DFT results

According to DFT-PBEsol, Ge7Sn (space group P3m1) has a unit cell volume of 194.5 Å³ and a number of atoms in the cell of 8.
According to DFT (r2SCAN), GaCuZrGe (space group P4/nmm) has a unit cell volume (Z = 2) of 132.2 Å³.
According to hybrid DFT (HSE06), CuCa<sub>2</sub>O<sub>2</sub>Br (space group R-3m) has a unit cell volume (hexagonal axes, Z = 3) of 345.1 Å³ and a volume per atom of 19.17 Å³.
According to DFT (r2SCAN), HgCdSTe (space group P3m1) has a unit cell volume (4 atoms) of 121.2 Å³.
According to DFT (LDA), cubic GaN has a unit cell volume of 88.76 Å³ and a number of formula units Z of 4.
At the r2SCAN+rVV10 level, PtLiCs (space group P6<sub>3</sub>/mmc) shows a unit cell volume (Z = 2) of 166.7 Å³ and a volume per atom of 27.79 Å³.
According to DFT (r2SCAN), V<sub>2</sub>Cu<sub>3</sub>Cs<sub>2</sub>Se<sub>8</sub> (space group C2) has a unit cell volume (Z = 2) of 858.0 Å³ and a volume per atom of 28.60 Å³.
At the DFT (r2SCAN) level, Ba<sub>2</sub>O<sub>3</sub> (space group C2/m) shows a unit cell volume (Z = 16) of 1487 Å³ and a volume per atom of 18.59 Å³.
According to DFT (r2SCAN), Ni3GaAl2 (space group P4/mmm) has a unit cell volume of 70.74 Å³ and a number of formula units Z of 1.
At the DFT-PBEsol level, WTiLi<sub>2</sub>O<sub>6</sub> (space group P4/m) shows a unit cell volume of 105.5 Å³ and a number of formula units Z of 1.
According to rVV10, PS<sub>2</sub> (space group C2) has a unit cell volume of 559.2 Å³ and a number of atoms in the cell of 24.
According to MS0, TaLaSrBaO<sub>6</sub> (space group Cm) has a unit cell volume of 313.5 Å³ and a number of formula units Z of 2.